Calculated properties

* NaMg4P3 (space group R-3m): hybrid DFT (HSE06) theoretical min. direct gap 2.30 eV, theoretical band-gap energy (incl. SOC) 2.02 eV
* Tl2UPuSe4 (space group P2/m): r2SCAN+rVV10 theoretical min. direct gap 0.19 eV, theoretical band-gap energy (incl. SOC) 0.17 eV